Calculated properties

We ran r2SCAN+D3(BJ) on orthorhombic Ga<sub>3</sub>BP<sub>3</sub>Bi (Amm2) (remark: doubtful) and found that its ε<sub>s</sub> is 14.